Crystal  Space group  Theory  Result
F₄InY  #15  PET-MAD-S 1.6 (machine-learned potential)  unit-cell volume 443.6 Å³; number of formula units Z 4
CaMgS₂  #166  DFT-PBEsol  unit-cell volume (hexagonal axes) 237.5 Å³; number of formula units Z 3
AlAsPSb  #160  r²SCAN+rVV10  unit-cell volume (hexagonal axes, Z = 3) 292.9 Å³; volume per atom 24.41 Å³
ThPb  Pm-3m  BLYP  cell volume V (2 atoms) 65.60 Å³; volume per atom 32.80 Å³
Si  #206  GFN1-xTB (tight binding)  unit-cell volume 322.6 Å³; number of atoms in the cell 16
As₄In₅P  #82  PBE+D3(BJ)  volume of the unit cell 564.6 Å³; number of formula units Z 2
Ti2CAs  R3m  DFT-PBEsol  unit cell volume (hexagonal axes) 155.1 Å³; number of atoms in the cell 12
Ag₂Au₃Sn  #155  optB86b-vdW  cell volume V (hexagonal axes) 327.6 Å³; number of atoms in the cell 18